DFT results

With HSE06 + SOC, we obtain for holes in the valence band of calcium lanthanum aluminum oxide CaLaAl3O7 (P21) (remark: The holes are so heavy that they may hop rather than move in bands, which the calculation assumes) a maximum power factor per unit relaxation time (PF/τ) at 300 K of 6.8 ×10¹⁰ W/(m K² s), a maximum power factor per unit relaxation time (PF/τ) at 600 K of 9.5 ×10¹⁰ W/(m K² s) and a maximum power factor per unit relaxation time (PF/τ) at 900 K of 10 ×10¹⁰ W/(m K² s).

With r2SCAN + SOC, we obtain for free carriers (electrons) in indium oxyfluoride (Fddd) a maximum power factor per unit relaxation time (PF/τ) at 300 K of 2.1 ×10¹⁰ W/(m K² s), a maximum power factor per unit relaxation time (PF/τ) at 600 K of 5.9 ×10¹⁰ W/(m K² s) and a maximum power factor per unit relaxation time (PF/τ) at 900 K of 11 ×10¹⁰ W/(m K² s).

With HSE06 + SOC, we obtain for holes in the valence band of sodium pyrosulfate (P-1) (remark: The holes are so heavy that they may hop rather than move in bands, which the calculation assumes) a maximum power factor per unit relaxation time (PF/τ) at 300 K of 4.9 ×10¹⁰ W/(m K² s), a maximum power factor per unit relaxation time (PF/τ) at 600 K of 4.7 ×10¹⁰ W/(m K² s) and a maximum power factor per unit relaxation time (PF/τ) at 900 K of 4.2 ×10¹⁰ W/(m K² s).

Calculations on free carriers (electrons) in Al2Se2S (Imm2) with r2SCAN + SOC yield a maximum power factor per unit relaxation time (PF/τ) at 300 K of 7.0 ×10¹⁰ W/(m K² s), a maximum power factor per unit relaxation time (PF/τ) at 600 K of 23 ×10¹⁰ W/(m K² s) and a maximum power factor per unit relaxation time (PF/τ) at 900 K of 46 ×10¹⁰ W/(m K² s).

Calculations on free carriers (electrons) in arsenopyrite-type rhodium diphosphide with r2SCAN + SOC (remark: The undoped crystal's own electrons and holes change the coefficient by 10 μV/K or more up to 10¹⁹ per cm³ at 600 K and up to 10²⁰ at 900 K, and the second set's often at heavier doping and lower temperature too. Those values, of which some even have their sign reversed, hang on the gap, and on giving electrons and holes the same relaxation time. r2SCAN usually makes a gap too narrow. HSE06 gives these bands a gap of 0.81 eV) yield a maximum power factor per unit relaxation time (PF/τ) at 300 K of 9.8 ×10¹⁰ W/(m K² s), a maximum power factor per unit relaxation time (PF/τ) at 600 K of 34 ×10¹⁰ W/(m K² s) and a maximum power factor per unit relaxation time (PF/τ) at 900 K of 58 ×10¹⁰ W/(m K² s).

With r2SCAN + SOC, we obtain for electrons in MgHg4S5 (I-4m2) (remark: The undoped crystal's own electrons and holes change the coefficient by 10 μV/K or more up to 10¹⁸ per cm³ at 600 K and up to 10¹⁸ at 900 K, and the second set's often at heavier doping and lower temperature too. Those values hang on the gap, and on giving electrons and holes the same relaxation time. r2SCAN usually makes a gap too narrow) a maximum power factor per unit relaxation time (PF/τ) at 300 K of 1.0 ×10¹⁰ W/(m K² s), a maximum power factor per unit relaxation time (PF/τ) at 600 K of 2.9 ×10¹⁰ W/(m K² s) and a maximum power factor per unit relaxation time (PF/τ) at 900 K of 5.2 ×10¹⁰ W/(m K² s).

With HSE06 + SOC, we obtain for electrons in CsAlCl4 (Pnma) a maximum power factor per unit relaxation time (PF/τ) at 300 K of 2.7 ×10¹⁰ W/(m K² s), a maximum power factor per unit relaxation time (PF/τ) at 600 K of 7.4 ×10¹⁰ W/(m K² s) and a maximum power factor per unit relaxation time (PF/τ) at 900 K of 13 ×10¹⁰ W/(m K² s).

Calculations on holes in the valence band of cristobalite-like germanium diselenide (I-42d) with r2SCAN + SOC yield a maximum power factor per unit relaxation time (PF/τ) at 300 K of 23 ×10¹⁰ W/(m K² s), a maximum power factor per unit relaxation time (PF/τ) at 600 K of 43 ×10¹⁰ W/(m K² s) and a maximum power factor per unit relaxation time (PF/τ) at 900 K of 51 ×10¹⁰ W/(m K² s).

Calculations on holes in the valence band of palladium diarsenide (Pa-3) with HSE06 + SOC yield a maximum power factor per unit relaxation time (PF/τ) at 300 K of 14 ×10¹⁰ W/(m K² s), a maximum power factor per unit relaxation time (PF/τ) at 600 K of 47 ×10¹⁰ W/(m K² s) and a maximum power factor per unit relaxation time (PF/τ) at 900 K of 69 ×10¹⁰ W/(m K² s).

With r2SCAN + SOC, we obtain for free carriers (electrons) in RbMgBO3 (P213) a maximum power factor per unit relaxation time (PF/τ) at 300 K of 3.0 ×10¹⁰ W/(m K² s), a maximum power factor per unit relaxation time (PF/τ) at 600 K of 8.2 ×10¹⁰ W/(m K² s) and a maximum power factor per unit relaxation time (PF/τ) at 900 K of 15 ×10¹⁰ W/(m K² s).

With HSE06 + SOC, we obtain for holes in the valence band of AgSb(SO4)2 (R-3) a maximum power factor per unit relaxation time (PF/τ) at 300 K of 24 ×10¹⁰ W/(m K² s), a maximum power factor per unit relaxation time (PF/τ) at 600 K of 22 ×10¹⁰ W/(m K² s) and a maximum power factor per unit relaxation time (PF/τ) at 900 K of 18 ×10¹⁰ W/(m K² s).

Calculations on holes in the valence band of sodium platinum oxide Na2PtO3 (Fddd) with HSE06 + SOC yield a maximum power factor per unit relaxation time (PF/τ) at 300 K of 12 ×10¹⁰ W/(m K² s), a maximum power factor per unit relaxation time (PF/τ) at 600 K of 15 ×10¹⁰ W/(m K² s) and a maximum power factor per unit relaxation time (PF/τ) at 900 K of 14 ×10¹⁰ W/(m K² s).

Calculations on free carriers (electrons) in indium aluminum phosphide InAl3P4 (P-43m) with HSE06 + SOC yield a (S²σ/τ)_max at T = 600 K subject to abs(S) ≥ 100 μV/K of 29 ×10¹⁰ W/(m K² s).

Calculations on holes in TiP2S6 (Fdd2) with HSE06 + SOC yield a maximum power factor per unit relaxation time (PF/τ) at 300 K of 14 ×10¹⁰ W/(m K² s), a maximum power factor per unit relaxation time (PF/τ) at 600 K of 20 ×10¹⁰ W/(m K² s) and a maximum power factor per unit relaxation time (PF/τ) at 900 K of 22 ×10¹⁰ W/(m K² s).

With r2SCAN + SOC, we obtain for electrons in LiMg(NH3)2(BH4)3 (P63/m) a maximum power factor per unit relaxation time (PF/τ) at 300 K of 4.7 ×10¹⁰ W/(m K² s), a maximum power factor per unit relaxation time (PF/τ) at 600 K of 12 ×10¹⁰ W/(m K² s) and a maximum power factor per unit relaxation time (PF/τ) at 900 K of 19 ×10¹⁰ W/(m K² s).

Calculations on free carriers (electrons) in NbS2Br2 (P-1) with HSE06 + SOC yield a maximum power factor per unit relaxation time (PF/τ) at 300 K of 9.0 ×10¹⁰ W/(m K² s), a maximum power factor per unit relaxation time (PF/τ) at 600 K of 16 ×10¹⁰ W/(m K² s) and a maximum power factor per unit relaxation time (PF/τ) at 900 K of 21 ×10¹⁰ W/(m K² s).

With HSE06 + SOC, we obtain for electrons in ZnBeS2 (I-42d) a (S²σ/τ)_max at T = 300 K subject to abs(S) ≥ 100 μV/K of 2.8 ×10¹⁰ W/(m K² s) and a (S²σ/τ)_max at T = 600 K subject to abs(S) ≥ 100 μV/K of 21 ×10¹⁰ W/(m K² s).

Calculations on free carriers (electrons) in tetragonal indium monotelluride with r2SCAN + SOC (remark: The undoped crystal's own electrons and holes change the coefficient by 10 μV/K or more up to 10¹⁹ per cm³ at 300 K, up to 10²⁰ at 600 K and up to 10²⁰ at 900 K, and the second set's often at heavier doping and lower temperature too. Those values hang on the overlap, and on giving electrons and holes the same relaxation time. r2SCAN can close a real gap. HSE06 gives these bands a gap of 0.15 eV) yield a (S²σ/τ)_max at T = 300 K subject to abs(S) ≥ 100 μV/K of 8.1 ×10¹⁰ W/(m K² s) and a (S²σ/τ)_max at T = 600 K subject to abs(S) ≥ 100 μV/K of 36 ×10¹⁰ W/(m K² s).

With r2SCAN + SOC, we obtain for holes in the valence band of tungsten molybdenum selenide W7MoSe16 (P-6m2) (remark: The undoped crystal's own electrons and holes change the coefficient by 10 μV/K or more up to 10¹⁸ per cm³ at 900 K, and the second set's often at heavier doping and lower temperature too. Those values hang on the gap, and on giving electrons and holes the same relaxation time. r2SCAN usually makes a gap too narrow. HSE06 gives these bands a gap of 1.40 eV) a maximum power factor per unit relaxation time (PF/τ) at 300 K of 7.4 ×10¹⁰ W/(m K² s), a maximum power factor per unit relaxation time (PF/τ) at 600 K of 21 ×10¹⁰ W/(m K² s) and a maximum power factor per unit relaxation time (PF/τ) at 900 K of 34 ×10¹⁰ W/(m K² s).

With HSE06 + SOC, we obtain for holes in CuSnSbSe3 (P21/m) a maximum power factor per unit relaxation time (PF/τ) at 300 K of 12 ×10¹⁰ W/(m K² s), a maximum power factor per unit relaxation time (PF/τ) at 600 K of 33 ×10¹⁰ W/(m K² s) and a maximum power factor per unit relaxation time (PF/τ) at 900 K of 59 ×10¹⁰ W/(m K² s).

With r2SCAN + SOC, we obtain for electrons in CuHg2AlTe4 (Pmn21) (remark: The undoped crystal's own electrons and holes change the coefficient by 10 μV/K or more up to 10¹⁸ per cm³ at 900 K, and the second set's often at heavier doping and lower temperature too. Those values hang on the gap, and on giving electrons and holes the same relaxation time. r2SCAN usually makes a gap too narrow. HSE06 gives these bands a gap of 0.80 eV) a maximum power factor per unit relaxation time (PF/τ) at 600 K of 17 ×10¹⁰ W/(m K² s) and a maximum power factor per unit relaxation time (PF/τ) at 900 K of 29 ×10¹⁰ W/(m K² s).

With HSE06 + SOC, we obtain for holes in the valence band of magnesium tantalum sulfide MgTa2S4 (Imm2) a (S²σ/τ)_max at T = 300 K subject to abs(S) ≥ 100 μV/K of 3.4 ×10¹⁰ W/(m K² s), a (S²σ/τ)_max at T = 600 K subject to abs(S) ≥ 100 μV/K of 14 ×10¹⁰ W/(m K² s) and a (S²σ/τ)_max at T = 900 K subject to abs(S) ≥ 100 μV/K of 31 ×10¹⁰ W/(m K² s).

With r2SCAN + SOC, we obtain for free carriers (electrons) in palladium scandium oxide Pd2Sc2O7 (Fd-3m) a maximum power factor per unit relaxation time (PF/τ) at 300 K of 8.7 ×10¹⁰ W/(m K² s), a maximum power factor per unit relaxation time (PF/τ) at 600 K of 22 ×10¹⁰ W/(m K² s) and a maximum power factor per unit relaxation time (PF/τ) at 900 K of 33 ×10¹⁰ W/(m K² s).

With HSE06 + SOC, we obtain for electrons in Sr3As4 (Fdd2) a maximum power factor per unit relaxation time (PF/τ) at 300 K of 11 ×10¹⁰ W/(m K² s), a maximum power factor per unit relaxation time (PF/τ) at 600 K of 28 ×10¹⁰ W/(m K² s) and a maximum power factor per unit relaxation time (PF/τ) at 900 K of 41 ×10¹⁰ W/(m K² s).